Crystal  Symmetry  Functional  Remark  Result
Nb2 Ni1 Si4 Ti1  Pm  SevenNet-l3i5 (machine-learned potential)  -  volume of the conventional unit cell (Z = 1) 118.4 Å³
Nb2Cu  I4/mcm  DFT-HSE06  -  unit cell volume (Z = 4) 191.5 Å³
Cs1 In2 K1 O2  Cm  MACE-MPA-0 (machine-learned potential)  -  unit cell volume 331.1 Å³; number of formula units Z 2
Ni1 Ti4  I4/m  DFT-PBEsol  -  cell volume V (Z = 2) 149.6 Å³
carborundum  P-6m2  rev-vdW-DF2  -  conventional cell volume (Z = 2) 55.14 Å³
In2 N1 Te1  R-3m  PW91  -  cell volume V (hexagonal axes, 12 atoms) 258.0 Å³
Li2 O4 Pb1 Si1  Pmmm  PBE+D3(BJ)  -  conventional cell volume 84.32 Å³; number of formula units Z 1
rhombohedral KNbO3  R3m  MS0  -  conventional cell volume (hexagonal axes, Z = 3) 198.0 Å³
elemental ruthenium  R-3m  MS0  -  volume of the conventional unit cell (hexagonal axes, 9 atoms) 120.6 Å³
Ni1 O4 Te1  I4<sub>1</sub>md  r2SCAN+U  -  unit cell volume (24 atoms) 262.6 Å³
Bi1 K4 Na2 P1  Amm2  MACE-MPA-0 (machine-learned potential)  -  volume of the conventional unit cell (Z = 2) 568.6 Å³
Nb2 O8 V1 W1  C2/m  PET-OMat-S (machine-learned potential)  not the ground state; doubtful: it relaxed to a cell whose proportions differ from the given one's by over 8%  cell volume V (Z = 2) 288.0 Å³; volume per atom 12.00 Å³
sodium metaphosphate  P-1  DFT-r2SCAN  -  unit cell volume 377.4 Å³; number of formula units Z 6
Ag8SiS6  Pna21  DFT-HSE06  -  unit cell volume (Z = 4) 1218 Å³
As1 Ni1 Y1  P6<sub>3</sub>/mmc  DFT-PBE  -  unit cell volume 110.4 Å³; number of formula units Z 2; volume per atom 18.40 Å³
Se6 Sn1 V1 Zr1  P3m1  rev-vdW-DF2  -  unit-cell volume 213.8 Å³; number of formula units Z 1